First-principles data

| crystal | space group | theory | result |
|---|---|---|---|
| Cd2Zn3Se5 | Imm2, no. 44 | PET-OMAD-S (machine-learned potential) | conventional cell volume (20 atoms) 490.4 Å³ |
| PdAlCl6 | P-1, no. 2 | r2SCAN | conventional cell volume 168.1 Å³; number of atoms in the cell 8 |